First-principles data

When the (110) surface of CdCoS2 (I-42d) is calculated with the study of adsorption in HSE06+D4 (starting from r²SCAN+rVV10's structures), the ΔE_ads(CO) at the HSE06-D4 level is -0.88 eV. We ran r²SCAN+rVV10 on Cmcm CaAg(010)/P3̄1m Li₂ZrF₆(101̄0) and found that its shortest interatomic distance across the interface is 2.33 angstrom and its interfacial dipole shift is 0.93 eV.